First-principles data

At the DFT-LDA level, the (001) surface of Pb2SeTe (space group I41/amd) (9.4 Å film) shows a VBM depth below vacuum of 4.71 eV.
According to r2SCAN+rVV10, the SmHfF7(001) surface (space group P2_1) (remark: 4f levels left out) has a VBM depth below vacuum of 10.51 eV.
According to r2SCAN meta-GGA, the Sr8RhSi2O14(100) surface (space group C2) (outermost layer O, subsurface O and Sr, from the bulk band edges) has a VBM depth below vacuum of 4.03 eV.
According to r2SCAN+D3(BJ), an ultrathin sheet of InGeS3 (space group P-31m) (1 layer thick) has a VBM depth below vacuum of 6.59 eV.